Calculated properties

RbGe3NbO9 in No. 188
functional: DFT (r2SCAN)
remark: signs depend on the cell's orientation
piezoelectric modulus d22: -0.3 pC/N

Ag2HgGeSeS3 in No. 8
functional: DFT (r2SCAN)
remark: signs depend on the cell's orientation
piezoelectric modulus d11: -4.7 pC/N
piezoelectric modulus d12: 6.4 pC/N
piezoelectric modulus d13: 2.5 pC/N
piezoelectric modulus d15: 18.8 pC/N
piezoelectric modulus d24: -19.3 pC/N
piezoelectric modulus d26: 6.8 pC/N

Ca2ZnAsP in No. 36
functional: DFT (r2SCAN)
remark: signs depend on the cell's orientation
piezoelectric modulus d15: -1.8 pC/N
piezoelectric modulus d24: -11.3 pC/N
piezoelectric modulus d31: -1.7 pC/N
piezoelectric modulus d32: -18.2 pC/N
piezoelectric modulus d33: 28.3 pC/N

lutetium scandium oxide (Lu15ScO24) in No. 5
functional: DFT (r2SCAN)
remark: signs depend on the cell's orientation
piezoelectric modulus d34: -0.4 pC/N
piezoelectric modulus d36: 0.0 pC/N

BaY6Si3B6O24F2 in No. 156
functional: DFT (r2SCAN)
remark: signs depend on the cell's orientation
piezoelectric modulus d15: -6.5 pC/N
piezoelectric modulus d22: 0.5 pC/N
piezoelectric modulus d31: 0.7 pC/N
piezoelectric modulus d33: -3.4 pC/N

MgTiRhAl in F-43m
functional: DFT (r2SCAN)
remark: signs depend on the cell's orientation
piezoelectric modulus d14: -2.6 pC/N

Cu2MgSiTe3S in No. 8
functional: r2SCAN+rVV10 and r2SCAN
remark: signs depend on the cell's orientation
piezoelectric modulus d31: -2.0 pC/N
piezoelectric modulus d32: 0.2 pC/N
piezoelectric modulus d33: 2.8 pC/N
piezoelectric modulus d35: 1.1 pC/N

ZrV2O6 in Cm
functional: r2SCAN+U and HSE06
remark: signs depend on the cell's orientation
piezoelectric modulus d31: -7.2 pC/N
piezoelectric modulus d32: 1.5 pC/N
piezoelectric modulus d33: 13.6 pC/N
piezoelectric modulus d35: 17.4 pC/N

FeIn2TeSe3 in No. 1
functional: r2SCAN+rVV10 and PBEsol+U
remark: signs depend on the cell's orientation
piezoelectric modulus d31: -1.7 pC/N
piezoelectric modulus d32: 0.8 pC/N
piezoelectric modulus d33: 0.5 pC/N
piezoelectric modulus d34: -0.7 pC/N
piezoelectric modulus d35: -1.5 pC/N
piezoelectric modulus d36: 7.4 pC/N

yttrium titanium oxide (YTiO3) in No. 9
functional: r2SCAN+U and HSE06
remark: signs depend on the cell's orientation
piezoelectric modulus d11: -6.8 pC/N
piezoelectric modulus d12: 1.4 pC/N
piezoelectric modulus d13: 2.6 pC/N
piezoelectric modulus d15: -4.0 pC/N
piezoelectric modulus d24: 6.7 pC/N
piezoelectric modulus d26: -7.2 pC/N

BaV3(BO3)4 in P1
functional: PBEsol+U
remark: signs depend on the cell's orientation
piezoelectric modulus d31: 0.6 pC/N
piezoelectric modulus d32: 0.0 pC/N
piezoelectric modulus d33: -3.8 pC/N
piezoelectric modulus d34: 7.7 pC/N
piezoelectric modulus d35: -10.4 pC/N
piezoelectric modulus d36: -3.1 pC/N

lithium manganate(V) in No. 31
functional: r2SCAN+U and HSE06
remark: signs depend on the cell's orientation
piezoelectric modulus d15: 5.1 pC/N
piezoelectric modulus d24: 5.9 pC/N
piezoelectric modulus d31: 5.9 pC/N
piezoelectric modulus d32: 4.8 pC/N
piezoelectric modulus d33: -12.1 pC/N

Nb-Fe-Pd-Sn compound Nb2FePdSn2 in No. 122
functional: DFT (r2SCAN)
remark: signs depend on the cell's orientation
piezoelectric modulus d14: 21.6 pC/N
piezoelectric modulus d36: 34.5 pC/N

Ag2ZnSnTeS3 in No. 8
functional: r2SCAN+rVV10 and r2SCAN
remark: signs depend on the cell's orientation
piezoelectric modulus d11: 1.2 pC/N
piezoelectric modulus d12: 0.4 pC/N
piezoelectric modulus d13: -1.5 pC/N
piezoelectric modulus d15: 10.6 pC/N
piezoelectric modulus d24: -9.6 pC/N
piezoelectric modulus d26: -2.4 pC/N

potassium sodium tin fluoride (KNaSnF6) in No. 33
functional: DFT (r2SCAN)
remark: signs depend on the cell's orientation
piezoelectric modulus d15: 6.4 pC/N
piezoelectric modulus d24: -0.3 pC/N
piezoelectric modulus d31: 6.5 pC/N
piezoelectric modulus d32: -3.7 pC/N
piezoelectric modulus d33: 1.2 pC/N

calcium niobium nitride (Ca5NbN5) in No. 8
functional: DFT (r2SCAN)
remark: signs depend on the cell's orientation
piezoelectric modulus d11: 5.5 pC/N
piezoelectric modulus d12: -4.0 pC/N
piezoelectric modulus d13: -0.3 pC/N
piezoelectric modulus d15: -4.2 pC/N
piezoelectric modulus d24: 4.7 pC/N
piezoelectric modulus d26: -8.1 pC/N